DFT results

Within optB88-vdW, Cu₂CoSiO₅ (space group C2/m, No. 12) (remark: other calculations of this phase find no net moment) is found to have a total magnetic moment of 2.74 μB per formula unit.

MnFeSb (space group P6̄2m, No. 189) was studied in AM05 (remark: another spin order may be lower), where its net moment equals 4.88 μB/formula unit.

Within BEEF-vdW, LaRu₂As₂ (space group I4/mmm, No. 139) is found to have a magnetic moment per formula unit of 0.00 μB.

Within optB86b-vdW, Sn(NH₂)I (space group Immm, No. 71) is found to have a net moment of 0.00 μB/formula unit.

Fe₂Ni₇ (space group P3̄1m, No. 162) was studied in r2SCAN meta-GGA, where its magnetic moment per formula unit equals 10.71 μB.

Within r2SCAN+rVV10, Ag₂IBr (space group I4₁/amd, No. 141) is found to have a total magnetic moment of 0.00 μB per formula unit.

Within r2SCAN meta-GGA, Hf₁₂C₈As₅ (space group P6̄m2, No. 187) is found to have a net moment of 0.00 μB/formula unit.

CaMnRuSi₂ (space group I4̄m2, No. 119) was studied in HSE06 hybrid DFT (remark: another spin order may be lower), where its magnetic moment equals 3.03 μB per formula unit.

Within r2SCAN meta-GGA, NbW2 (space group Fmmm) is found to have a net magnetic moment of 0.00 μB/formula unit.

MnGa₁₅As₁₅Se (space group R3m, No. 160) was studied in r2SCAN meta-GGA, where its net moment equals 0.00 μB/formula unit.

Within r2SCAN meta-GGA, Ti₅Ta₂Nb₄ (space group C2/m, No. 12) is found to have a total magnetic moment of 0.00 μB per formula unit.

Within r2SCAN meta-GGA, La₃PtSi₆ (space group Cmcm, No. 63) is found to have a magnetic moment of 0.00 μB/formula unit.

Within r2SCAN meta-GGA, Np₂Se₅ (space group P4₂/nmc, No. 137) is found to have a magnetic moment per formula unit of 6.97 μB.

titanium dioxide (space group Pmmn, No. 59) was studied in r2SCAN meta-GGA, where its net magnetic moment per f.u. equals 0.00 μ_B.

Sr3CuO2(O2)2 (space group P21/c) was studied in r2SCAN+U+rVV10, where its magnetic moment equals 0.00 μB/formula unit.

Within DFT (PBEsol), Co5Al7 (space group Amm2) (remark: another spin order may be lower) is found to have a magnetic moment of 0.79 μB/formula unit.

Cs₂SrMnI₆ (space group Fm3̄m, No. 225) was studied in TASK (remark: another spin order may be lower), where its magnetic moment per formula unit equals 5.0 μB.

Within DFT (PBE), alpha-KO2 (space group I4/mmm) is found to have a magnetic moment of 1.00 μB per formula unit.

Within r2SCAN meta-GGA, Sc₅Mg₄Hf (space group P4/mmm, No. 123) is found to have a magnetic moment of 0.00 μB/formula unit.

Mg3Pd (space group P63/mmc) was studied in DFT (PBE), where its net magnetic moment equals 0.00 μB per formula unit.

Within HSE06 hybrid DFT, RbCrSe2 (space group R-3m) is found to have a total magnetic moment per formula unit of 3.0 μB.

Na2Cd4S5 (space group P3m1) was studied in r2SCANh, where its total spin moment equals 0.00 μB per formula unit.

IrNi₅ (space group Amm2, No. 38) was studied in optB88-vdW, where its magnetic moment equals 3.62 μB per formula unit.

Mo2Cr (space group Cmcm) was studied in r2SCAN meta-GGA, where its net moment per formula unit equals 0.00 μB.

Zr9Pb2C8 (space group R-3m) was studied in r2SCAN+rVV10, where its magnetic moment equals 0.00 μB/formula unit.

Within PBE+D3(BJ), Re₂SSe₂Te (space group P3̄m1, No. 164) is found to have a total spin moment of 0.40 μB/formula unit.

Within r2SCAN meta-GGA, cubic perovskite BaNpO₃ (remark: the magnetic order is undecided) is found to have a total magnetic moment of 0.00 μB/formula unit.

Within r2SCAN meta-GGA, SrAlSi (space group P6̄m2, No. 187) is found to have a magnetic moment of 0.00 μB/formula unit.

Zn2WO4 (space group P4122) was studied in r2SCAN+U, where its net magnetic moment per f.u. equals 0.00 μ_B.

Within r2SCAN+D4, germanium monosulfide (space group R3m, No. 160) is found to have a net moment per formula unit of 0.00 μB.

Within DFT (PBEsol), praseodymium chromite (space group R3̄c, No. 167) (remark: another spin order may be lower) is found to have a total spin moment of 5.0 μB/formula unit.

Within r2SCAN meta-GGA, Rh₂NiGe (space group Fmmm, No. 69) is found to have a net moment of 1.29 μB/formula unit.